Simulation summary

With MACE-MPA-0 (machine-learned potential), we obtain for Mg2Hg3STe4 in R3m a unit cell volume (hexagonal axes) of 1024 Å³ and a number of atoms in the cell of 30. With SCAN, we obtain for AlGa2As2Sb in P3m1 a unit cell volume (Z = 1) of 149.6 Å³. With MACE-MPA-0 (machine-learned potential), we obtain for MnCoAs in P-62m a unit cell volume (9 atoms) of 118.6 Å³. Calculations on CoSnF7 in R-3 with r2SCAN+U+rVV10 yield a unit cell volume (hexagonal axes, Z = 18) of 2015 Å³. With PBEsol, we obtain for BaSnTi2O6 in P4/mmm a cell volume of 122.7 Å³ and a number of atoms in the cell of 10. Calculations on AlHfIr2 in Fm-3m with r²SCAN yield a unit cell volume (Z = 4) of 249.8 Å³. With r²SCAN, we obtain for Na4Se3S in P3m1 a unit cell volume (8 atoms) of 195.5 Å³. Calculations on Ba2HfPbO6 in P4/mmm with PBEsol yield a volume of the unit cell of 149.8 Å³, a number of formula units Z of 1 and a volume per atom of 14.98 Å³. Calculations on Pb2HfSnO6 in R3 with MACE-MPA-0 (machine-learned potential) (remark: doubtful: it relaxed to a cell whose proportions differ from the given one's by over 8%) yield a unit-cell volume (hexagonal axes, 30 atoms) of 581.5 Å³ and a volume per atom of 19.38 Å³. Calculations on BeZnPbSiAs4 in I-4 with PBEsol yield a unit cell volume of 355.9 Å³ and a number of formula units Z of 2. With r²SCAN, we obtain for BaSi2 in P6_3/mmc a unit cell volume (6 atoms) of 151.6 Å³. Calculations on Na4PtOS2 in Pbam with r²SCAN yield a unit cell volume (16 atoms) of 283.0 Å³. Calculations on Rb2SeBr6 in Fm-3m with PET-OMat-S (machine-learned potential) yield a conventional cell volume of 1291 Å³ and a number of atoms in the cell of 36. With optB88-vdW, we obtain for PbHfO2S in P4/mmm a unit cell volume of 87.45 Å³, a number of atoms in the cell of 5 and a volume per atom of 17.49 Å³. Calculations on AcNpO4 in P21/c with r²SCAN yield a cell volume V (Z = 2) of 188.6 Å³. Calculations on PtIrNiSi3 in Pm with r²SCAN yield a volume of the unit cell (12 atoms) of 158.8 Å³. With SevenNet-0 (machine-learned potential), we obtain for Cs2LiLaF6 in Fm-3m a volume of the conventional unit cell (Z = 4) of 759.8 Å³. Calculations on MgZr3Au2NiAl2 in Amm2 with r2SCAN+SOC yield a volume of the unit cell of 324.5 Å³ and a number of formula units Z of 2. With r2SCAN+rVV10, we obtain for Ba2Pd5Bi3 in Ibam a cell volume (Z = 4) of 986.8 Å³. Calculations on Hf4O4TeS3 in I4mm with rev-vdW-DF2 yield a unit cell volume of 395.5 Å³, a number of atoms in the cell of 24 and a volume per atom of 16.48 Å³. Calculations on BiGaSe3 in P2_1/m with PET-OMAD-S+D3(BJ) (machine-learned potential) yield a conventional cell volume of 277.4 Å³, a number of formula units Z of 2 and a volume per atom of 27.74 Å³. Calculations on YSc4N5 in Immm with PBE yield a cell volume (20 atoms) of 243.2 Å³. Calculations on U5N6S4 in I4/mmm with r²SCAN yield a volume of the conventional unit cell of 453.6 Å³ and a number of formula units Z of 2. Calculations on CdTaVO6 in Cm with PBEsol yield a volume of the unit cell (18 atoms) of 225.7 Å³. Calculations on B2 MgAg in Pm-3m with PBE yield a volume of the unit cell (2 atoms) of 37.10 Å³. Calculations on antigorite m = 17 (Mg48Si34O85(OH)62) with r2SCAN+D3 yield a unit-cell volume of 2861 Å³ and a number of formula units Z of 1. With r²SCAN, we obtain for GdDy3Ni4 in Pm a unit cell volume (8 atoms) of 157.9 Å³. With HSE06, we obtain for MnPtNi2 in C2/m a cell volume V of 106.7 Å³, a number of formula units Z of 2 and a volume per atom of 13.34 Å³. With r²SCAN, we obtain for SrMo2(PO4)3 in R-3c a unit-cell volume (hexagonal axes) of 1504 Å³ and a number of atoms in the cell of 108. With r2SCAN+rVV10, we obtain for CaO2 in Pa-3 a unit cell volume of 156.8 Å³, a number of atoms in the cell of 12 and a volume per atom of 13.07 Å³. Calculations on wurtzite InP in P6_3mc with GFN1-xTB (tight binding) yield a cell volume (Z = 2) of 106.8 Å³. Calculations on Lu3SnC in Pm-3m with r²SCAN yield a unit-cell volume (Z = 1) of 105.6 Å³.